DFT results

crystal & symmetry & method & 6s orbital population per Tl atom (occupied states) & Tl 6s-band center vs. VBM (occupied states) [eV] & 6p orbital population per Tl atom (occupied states) & 5d orbital population per Pt atom (occupied states) & Pt 5d-band center vs. VBM (occupied states) [eV] & 5s orbital population per Sn atom (occupied states) \\
\hline
Tl$_{2}$Pt$_{3}$SnS$_{6}$ & P$\bar{3}$m1 & r2SCAN & 1.9 & -4.48 & 1.0 & 8.6 & -2.75 & 1.3 \\